Simulation summary

Task: estimate the PET-MAD-S 1.6+D3(BJ) (machine-learned potential) result for cubic ordered Mg0.25Zn0.75O (P-43m) (at 2 GPa).
Answer: mean lattice thermal conductivity at 300 K 37.57 W/(m K) and mean lattice thermal conductivity at 300 K with a single isotope of each element 41.48 W/(m K)